Calculated properties

KNaHfGeO5 [P21] was studied in r²SCAN+rVV10, where its unit cell volume equals 250.7 Å³, its number of atoms in the cell equals 18 and its volume per atom equals 13.93 Å³.

Within GGA-PBEsol, ordered In0.5Al0.5N [Pmn2_1] is found to have a unit cell volume (8 atoms) of 101.6 Å³.